Calculations on the Cl_O defect in trigonal Ba5Ta4O15 [P-3m1] (site 6i at 0.16 0.84 0.39) with r2SCAN with HSE06 band edges (remark: further charges may be stable) yield a unpaired electrons (charge +1) of 0.00 and a unpaired electrons (charge 0) of 1.